Ti3CrPt12 (P4/mmm, No. 123) was studied in r2SCAN with spin–orbit coupling, where its orbital magnetic moment of chromium with spins along c equals 0.053 μ_B.

La12MgCo6 (Im-3, No. 204) was studied in r2SCAN with spin–orbit coupling, where its orbital moment μL of Co for b-axis magnetisation equals 0.039 μ_B, its orbital magnetic moment of lanthanum with spins along c equals -0.004 μ_B and its orbital magnetic moment of cobalt with spins along c equals 0.039 μ_B.

Cu3FeS4 (P-43m, No. 215) was studied in r2SCAN with spin–orbit coupling, where its orbital magnetic moment of copper with spins along the a axis equals 0.010 μ_B, its orbital magnetic moment of iron with spins along the a axis equals 0.013 μ_B and its orbital magnetic moment of sulfur with spins along the a axis equals 0.003 μ_B.

MnIrPd6 (Fm-3m, No. 225) was studied in r2SCAN with spin–orbit coupling, where its orbital magnetic moment of palladium with spins along c equals 0.006 μ_B and its orbital magnetic moment of palladium with spins along the a axis equals -0.002 μ_B.

Within r2SCAN with spin–orbit coupling, Mn2WGe (I4/mmm, No. 139) is found to have an orbital magnetic moment of manganese with spins along the a axis of 0.042 μ_B.

Within r2SCAN with spin–orbit coupling, Hf2MnCu (P4/mmm, No. 123) is found to have an orbital magnetic moment of manganese with spins along c of -0.055 μ_B, an orbital magnetic moment of manganese with spins along the a axis of -0.027 μ_B and an orbital magnetic moment of copper with spins along the a axis of 0.010 μ_B.

ZnCrTeO6 (P-31c, No. 163) was studied in r2SCAN with spin–orbit coupling, where its m_orb(Cr) for M ∥ [210] equals -0.038 μ_B.

LaMnCoC2 (I-4m2) was studied in r2SCAN with spin–orbit coupling, where its orbital magnetic moment of cobalt with spins along c equals 0.006 μ_B and its orbital magnetic moment of cobalt with spins along the a axis equals -0.001 μ_B.

Within r2SCAN with spin–orbit coupling, TaMnB4 (P6/mmm) is found to have an orbital magnetic moment of tantalum with spins along c of -0.002 μ_B and an orbital magnetic moment of tantalum with spins along the a axis of 0.000 μ_B.

Within r2SCAN with spin–orbit coupling, HfCrAs2 (P-3m1, No. 164) is found to have an orbital magnetic moment of chromium with spins along c of -0.020 μ_B.

Within r2SCAN with spin–orbit coupling, TiMo4Cr (C2/m) is found to have an orbital moment μL of Ti for b-axis magnetisation of -0.005 μ_B.

Within r2SCAN with spin–orbit coupling, Sc3Co2Ge3 (Cmcm, No. 63) is found to have an orbital moment μL of Co for b-axis magnetisation of 0.055 μ_B and an orbital magnetic moment of cobalt with spins along c of 0.046 μ_B.